## orthorhombic InGaN2(110) [wurtzite (10-10)] with a wurtz-stannite Cu2HgSiSe4(110) overlayer
r2SCAN+rVV10 results
interfacial work of separation: 0.74 J/m2
shortest interatomic distance across the interface: 1.97 Å
interface dipole Δ: 0.45 eV

## Pbcn AlTaO4(010) on P-4m2 HgCdTe2(001) [zincblende (100)]
r2SCAN+rVV10 results
interfacial work of separation: 0.474 J/m2
shortest interatomic distance across the interface: 2.60 Å
interface dipole Δ: 0.714 eV

## rock-salt LiI(100) with a hexagonal Ti(10-10) overlayer
r2SCAN+rVV10 results
remark: this method failed a lab check: work of separation
interfacial work of separation: 0.929 J/m2

## hexagonal Li3P(0001) with a cubic RbI(100) overlayer
r2SCAN+rVV10 results
interfacial work of separation: 0.244 J/m2
shortest interatomic distance across the interface: 2.86 Å
interface dipole Δ: -0.328 eV

## rhombohedral CaCN2(01-12) with a hexagonal C(0001) overlayer
r2SCAN+rVV10 results
remark: this method failed a lab check: work of separation
interfacial work of separation: 0.323 J/m2

## Pt3Sn(111)/Mo-ended SrMoO3(001) (cubic perovskite type) interface
r2SCAN+rVV10 results
remark: this method failed its lab check
interfacial work of separation: 1.91 J/m2
effective work of adhesion min(W_sep, 2γ_metal): 1.91 J/m2

## zircon-type HfSiO4(101) with a monoclinic ZrSe3(001) overlayer
r2SCAN+rVV10 results
interfacial work of separation: 0.507 J/m2
shortest interatomic distance across the interface: 2.97 Å
interface dipole Δ: -0.564 eV

## chalcopyrite MgGeP2(100) with a rhombohedral Ba2BiSbO6(10-11) overlayer
r2SCAN+rVV10 results
interfacial work of separation: 0.98 J/m2
shortest interatomic distance across the interface: 1.62 Å
interface dipole Δ: -2.36 eV

## tetragonal BaSe3(101) with a rhombohedral Bi4Se3(0001) overlayer
r2SCAN+rVV10 results
remark: this method failed a lab check: work of separation
interfacial work of separation: 0.39 J/m2

## Fm-3m MgS(100) on Fd-3m La2Zr2O7(110)
r2SCAN+rVV10 results
interfacial work of separation: 0.945 J/m2
shortest interatomic distance across the interface: 2.02 Å
interface dipole Δ: 1.26 eV

## trigonal CaZn2P2(10-11) with a cubic SrTiO3(100) overlayer
r2SCAN+rVV10 results
interfacial work of separation: 1.17 J/m2
shortest interatomic distance across the interface: 2.14 Å
interface dipole Δ: -0.148 eV

## γ-Bi2MoO6(100) with a cubic SrTiO3(100) overlayer
r2SCAN+rVV10 results
interfacial work of separation: 1.40 J/m2
shortest interatomic distance across the interface: 1.88 Å
interface dipole Δ: -0.735 eV

## Fd-3m TiW(100) [bcc (100)] on Pmmn Cu3Sn(021)
r2SCAN+rVV10 results
interfacial work of separation: 3.26 J/m2
shortest interatomic distance across the interface: 2.51 Å
contact potential difference: -0.44 eV

## I41/a CaZnF4(001) on I-42m Zr3GeO8(001)
r2SCAN+rVV10 results
interfacial work of separation: 2.12 J/m2
shortest interatomic distance across the interface: 2.06 Å
interface dipole Δ: 0.16 eV

## cubic La2O3(110) with a hexagonal Mg(10-11) overlayer
r2SCAN+rVV10 results
remark: this method failed a lab check: work of separation
interfacial work of separation: 0.98 J/m2

## Pnma PtSi(100) on Fd-3m YIr2(100)
r2SCAN+rVV10 results
interfacial work of separation: 4.05 J/m2
shortest interatomic distance across the interface: 2.36 Å
contact potential difference: 1.22 eV